1. MgZrN2 in I41/amd: r²SCAN unit cell volume 183.0 Å³, number of atoms in the cell 16
2. monoclinic CsAgInBr6 in C2, no. 5: r²SCAN+rVV10 volume of the unit cell 676.4 Å³, number of formula units Z 2
3. tetragonal Gd3Al in P4mm, no. 99: PET-OMat-S (machine-learned potential) (remark: not the ground state) conventional cell volume (Z = 1) 111.1 Å³
4. orthorhombic Fe2IrCu in Cmmm, no. 65: r²SCAN cell volume (Z = 2) 102.1 Å³
5. PdPt2Pb7 in Fmm2: EAM (force field) cell volume 2231 Å³, number of formula units Z 8, volume per atom 27.89 Å³
6. trigonal MoNb2Se3Te3 in P3m1, no. 156: rev-vdW-DF2 volume of the unit cell (Z = 1) 213.2 Å³
7. tetragonal Sc4Nb4SnGe3 in I4mm, no. 107: r²SCAN unit-cell volume 471.8 Å³, number of formula units Z 2, volume per atom 19.66 Å³
8. monoclinic YIn3N4 in P2/m, no. 10: r²SCAN unit-cell volume (16 atoms) 247.0 Å³
9. tetragonal MgRh2Tl in P4/mmm, no. 123: r²SCAN volume of the unit cell 64.68 Å³, number of atoms in the cell 4
10. AgAu4I5 in P-421m: r²SCAN+rVV10 unit cell volume (Z = 2) 637.0 Å³, volume per atom 31.85 Å³
11. triclinic PbAuF5 in P-1, no. 2: PBE0+SOC unit cell volume (Z = 1) 154.5 Å³, volume per atom 22.07 Å³
12. CdZnSn2O6 in R3: r²SCAN conventional cell volume (hexagonal axes) 363.7 Å³, number of atoms in the cell 30
13. tetragonal KNa2TaO4 in I-42m, no. 121: r²SCAN cell volume V (Z = 2) 256.3 Å³, volume per atom 16.02 Å³
14. Mn2O3 in Pbca: LAK unit cell volume (80 atoms) 859.2 Å³
15. rhombohedral Sn4SbTe2 in R-3m, no. 166: GGA-PBEsol unit cell volume (hexagonal axes) 2651 Å³, number of atoms in the cell 84
16. tetragonal LiH4WNS4 in I-4, no. 82: optPBE-vdW cell volume (22 atoms) 386.7 Å³
17. AuYO2 in P63/mmc: GGA-PBEsol volume of the conventional unit cell (Z = 2) 111.0 Å³
18. Mo2Ti3N5 in I4/mmm: MACE-MPA-0 (machine-learned potential) unit-cell volume 195.1 Å³, number of formula units Z 2
19. trigonal GaSnTaS5 in P3m1, no. 156: r²SCAN+rVV10 unit cell volume (Z = 2) 341.8 Å³
20. La4Ni3Ir in Pm: GGA-PBEsol conventional cell volume 205.9 Å³, number of atoms in the cell 8
21. monoclinic Zr4Zn2In5 in P2/m, no. 10: r²SCAN cell volume (11 atoms) 229.4 Å³
22. MnAlSi in P4/nmm: r²SCAN+rVV10 conventional cell volume 83.10 Å³, number of atoms in the cell 6
23. monoclinic CdSc2In in C2/m, no. 12: GGA-PBEsol conventional cell volume 171.1 Å³, number of atoms in the cell 8
24. monoclinic Cr4HfVC4 in C2/m, no. 12: GGA-PBE cell volume 208.3 Å³, number of formula units Z 2
25. trigonal Rb2NaCrI6 in P-3m1, no. 164: SevenNet-l3i5 (machine-learned potential) volume of the conventional unit cell (Z = 1) 453.7 Å³
26. Hf4InAl in P-6m2: PET-OMat-S (machine-learned potential) unit cell volume 125.3 Å³, number of formula units Z 1
27. HgMg3S2Te2 in R3m: r²SCAN unit-cell volume (hexagonal axes) 680.6 Å³, number of atoms in the cell 24
28. monoclinic LaAsO3 in P21/m, no. 11: GGA-PBE unit cell volume (Z = 2) 145.0 Å³
29. monoclinic WPtS2Se2 in C2/m, no. 12: DFT-LDA unit-cell volume (12 atoms) 231.1 Å³
30. cubic Cs2HfF6 in Fm-3m, no. 225: DFT-LDA unit-cell volume (36 atoms) 671.9 Å³
31. Mn5Co2 in C2/c: MACE-MPA-0 (machine-learned potential) conventional cell volume 297.6 Å³, number of atoms in the cell 28
32. orthorhombic Lu3B2C3 in Cmcm, no. 63: r²SCAN volume of the conventional unit cell (Z = 4) 407.0 Å³, volume per atom 12.72 Å³